Simulation summary

Within r2SCAN+rVV10, single-layer MoTe2 on a TaC (100) electrode is found to have an unrelaxed separation energy per unit area of 0.864 J m-2, an interfacial spacing of 3.042 Å and a contact work function of 3.630 eV.

Within r²SCAN, the Ti-Cr-Ga compound Ti15CrGa8 (P-6m2, No. 187) is found to have a bulk modulus B_0 of 119 GPa.

Within r²SCAN, InZn2PN4 (Pmn21, No. 31) is found to have a slope of E_g versus pressure of 31.4 meV/GPa, a calculated dE_g/d ln V of -5.65 eV, a calculated logarithmic volume derivative of the minimum direct bandgap of -5.65 eV and a bulk modulus of elasticity of 180 GPa.

Within r²SCAN, palladium tin silicide (Pd2SnSi) (P21/m, No. 11) is found to have an interband ε_2 at 0.5 eV of 42, an interband ε_2 at 0.75 eV of 35, an interband ε_2 at 1 eV of 29, an interband ε_2 at 1.25 eV of 25, an interband ε_2 at 1.5 eV of 22 and an interband ε_2 at 2 eV of 19.

Within r²SCAN, SrGe5 (Imma) is found to have an optical reflectivity R at 450 nm of 63 %, an optical reflectivity R at 550 nm of 63 %, an optical reflectivity R at 633 nm of 61 % and an optical reflectivity R at 650 nm of 61 %.

Within GGA-PBEsol, sodium gallium bromide (Na4GaBr5) (I4/m, No. 87) is found to have an ε(0) of 11.4.

Within r2SCAN+rVV10, amorphous Si46B33H21 at 2.183 g/cm³ (remark: a learned potential made the glass; this method failed its lab check; its conductivities tend to be low) is found to have an AF thermal conductivity at 300 K of 0.588 W m-1 K-1 and a thermal diffusivity (300 K) of 0.309 mm²/s.

tin bismuth antimonide (SnBi2Sb2) (P-3m1, No. 164) was studied in r2SCAN, from the Fermi surface, where its ⟨ħω_p⟩ equals 2.43 eV.

Within r2SCAN with HSE06 band edges, a N monovacancy in indium gallium nitride (InGa3N4) (P3m1, No. 156) (site 1b at 1/3 2/3 0.92) (remark: further charges may be stable) is found to have a (+1/0) charge transition level above the VBM of 1.84 eV and a (+1/0) charge transition level below the CBM of 0.02 eV.

the Fe-Be-Al compound FeBe4Al (F-43m, No. 216) was studied in r²SCAN, where its electron occupation of the 3d subshell per iron atom equals 6.8, its occupied Fe 3d band center relative to the Fermi level equals -1.93 eV, its electron occupation of the 3p subshell per aluminum atom equals 1.8 and its occupied Al 3p band center relative to the Fermi level equals -4.53 eV.

Within r²SCAN, a small hole polaron in cesium zinc hydride (Cs3ZnH5) (I4/mcm, No. 140) (remark: no self-trapped carrier was found) is found to have a trapping energy E_trap of 0.00 eV.

Within r2SCAN+rVV10 shifted to the HSE06 gap, cesium cadmium bromide (Cs2CdBr4) (P21/c, No. 14) is found to have an index of refraction at 589 nm along a principal axis tilted 6° from a of 1.76, a RI at 589 nm (close to the ab-plane normal) of 1.76 and an index of refraction for b-polarized light (589 nm) of 1.79.